Within PET-MAD-S 1.6 (machine-learned potential), Ca2SnO4 (calcium orthostannate) (Pbam, orthorhombic) ((001) biaxial strain, ε = -1.5%) is found to have a frequency of the lowest Γ-point optical mode (negative values denote imaginary frequencies) of 109.0 1/cm.
Within r2SCAN+U+rVV10, V2WO7 (Imm2, orthorhombic) is found to have a site magnetic moment (max.) of 1.27 μ_B, a μ_0M_s of 0.00 T and a magnetic energy difference ΔE = E_other − EFM (lowest-energy other order) of -23 meV per magnetic atom.